Computed values

The (010) face of Sc₃Ir₂Co intermetallic (No. 65) (6.7 Å film) was studied in DFT (r2SCAN), where its density of states within about 0.2 eV of the Fermi level equals 0.696 states/eV per atom, its spin polarisation near the Fermi level equals -25.25 % and its largest spin moment on one atom equals 1.562 μB.

Within AM05, MoTaGe₂Si₂ (No. 12) is found to have a density of states within about 0.2 eV of the Fermi level of 0.283 states/eV per atom.

Within MGGAC, the (101̄0) face of calcium copper silicide CaCu₂Si (No. 194) (10.5 Å film) (remark: doubtful) is found to have a density of states within about 0.2 eV of the Fermi level of 0.389 states/eV per atom.

MgYRh₂Sn₂ intermetallic (No. 164) was studied in DFT (LDA), where its density of states within about 0.2 eV of the Fermi level equals 0.459 states/eV per atom.

the sodium nickel zinc oxide Na₂NiZnO₄ (No. 10) (+2.4% uniaxial strain along [100]) was studied in DFT (r2SCAN), where its density of states within about 0.2 eV of the Fermi level equals 0.234 states/eV per atom, its energy relative to the unstrained cell equals 3.323 meV/atom and its uniaxial stress, positive in tension equals 4.406 GPa.

BaLaPt₂Bi₂ intermetallic (No. 164) (on the lattice of BaLaNi2Bi2) was studied in revTPSS, where its density of states within about 0.2 eV of the Fermi level equals 0.395 states/eV per atom.

Within hybrid DFT (HSE06), orthorhombic NiSe₂ is found to have a density of states within about 0.2 eV of the Fermi level of 0.393 states/eV per atom.

Within r2SCAN+SOC, the lanthanum indium gallium germanide La₆In₂GaGe (No. 22) is found to have a density of states within about 0.2 eV of the Fermi level of 0.662 states/eV per atom.

the titanium nitride Ti₂N (No. 164) was studied in DFT (PBEsol), where its density of states within about 0.2 eV of the Fermi level equals 1.083 states/eV per atom, its mean Fermi velocity equals 2.079 10⁵ m/s, its Drude plasma energy (mean over directions) equals 3.952 eV, its Drude plasma energy (in the basal plane) equals 3.790 eV, its Drude plasma energy (along c) equals 4.258 eV and its resistivity times mean free path, ρλ (mean over directions) equals 7.709 10⁻¹⁶ Ω m².

the lanthanum silver antimonide LaAgSb₂ (No. 129) was studied in DFT (r2SCAN), where its density of states within about 0.2 eV of the Fermi level equals 0.203 states/eV per atom.

the lead cadmium tin telluride Pb₂CdSnTe₄ (No. 99) (-2.4% biaxial strain in the (110) plane) was studied in DFT (r2SCAN), where its density of states within about 0.2 eV of the Fermi level equals 0.072 states/eV per atom, its energy relative to the unstrained cell equals 15.06 meV/atom and its mean in-plane stress, positive in tension equals -3.305 GPa.

NbS2 (R-3m) was studied in r2SCAN+rVV10+SOC, where its density of states within about 0.2 eV of the Fermi level equals 0.613 states/eV per atom.

V₂MoAl intermetallic (No. 131) was studied in DFT (PBEsol), where its density of states within about 0.2 eV of the Fermi level equals 1.320 states/eV per atom, its shear modulus (Hill average) equals 60.38 GPa, its Young's modulus (Hill average) equals 164.2 GPa, its elastic constant C11 equals 331.0 GPa, its elastic constant C12 equals 119.9 GPa and its elastic constant C13 equals 140.8 GPa.

the cesium iridium fluoride CsIrF₆ (No. 166) (+0.75% uniaxial strain along [0001]) was studied in DFT (r2SCAN) (remark: doubtful: the average over energy may be far from the value at the Fermi level itself, and can even change the other way), where its density of states within about 0.2 eV of the Fermi level equals 0.982 states/eV per atom.

Within AM05, C₂Si₃ (No. 74) is found to have a density of states within about 0.2 eV of the Fermi level of 0.173 states/eV per atom.

Within optB86b-vdW, BaAg₂InSn intermetallic (No. 119) is found to have a density of states within about 0.2 eV of the Fermi level of 0.545 states/eV per atom.